AgZn$_{2}$AlSe$_{3}$S in Cm, No. 8 / r2SCAN / conventional cell volume (Z = 2) 364.6 Å³
TiTa$_{2}$WCo$_{8}$ in P3m1, No. 156 / MACE-MPA-0 (machine-learned potential) / conventional cell volume (Z = 1) 150.0 Å³
KRhO$_{2}$ in P6$_{3}$/mmc, No. 194 / r2SCAN / conventional cell volume (Z = 2) 101.0 Å³
hexagonal GaTe in P6$_{3}$/mmc, No. 194 / r2SCAN+D3(BJ) / conventional cell volume 242.6 Å³ / number of atoms in the cell 8
LaNiGe in P4/nmm / r2SCAN+rVV10 / conventional cell volume 123.6 Å³ / number of atoms in the cell 6
HfWO$_{5}$ in Amm2, No. 38 / SevenNet-0 (machine-learned potential) / conventional cell volume 204.3 Å³ / number of atoms in the cell 14 / volume per atom 14.60 Å³
Cu$_{2}$AlF$_{5}$ in Immm, No. 71 / PET-MAD-S 1.6 (machine-learned potential) / conventional cell volume (16 atoms) 172.7 Å³
CoPt$_{6}$Zn in P4/mmm, No. 123 / r2SCAN / conventional cell volume (8 atoms) 116.9 Å³
AgBiTe$_{2}$ in R3m, No. 160 / HSE06 (remark: doubtful: it relaxed to a cell whose proportions differ from the given one's by over 8%) / conventional cell volume (hexagonal axes) 455.4 Å³ / number of atoms in the cell 12 / volume per atom 37.95 Å³
GeBiSbTe4 in Cm / optB88-vdW / conventional cell volume 925.8 Å³ / number of atoms in the cell 28 / volume per atom 33.06 Å³
SnZrHfTe6 in P3m1 / PBE+D3(BJ) / conventional cell volume (9 atoms) 264.4 Å³
W$_{3}$N$_{5}$ in C2/m, No. 12 / r2SCAN / conventional cell volume 361.6 Å³ / number of formula units Z 4
hexagonal YMnO$_{3}$ in P6$_{3}$cm, No. 185 / MS2 / conventional cell volume 369.0 Å³ / number of atoms in the cell 30 / volume per atom 12.30 Å³
Ta$_{4}$V$_{2}$FeRu in P4/mmm, No. 123 / PBEsol / conventional cell volume 238.5 Å³ / number of formula units Z 2
Pt2Ge in P63/mmc / HSE06 / conventional cell volume (6 atoms) 92.81 Å³
NbAl31Bi16Sb16 in C2 / r2SCAN+rVV10 / conventional cell volume (128 atoms) 3916 Å³ / volume per atom 30.59 Å³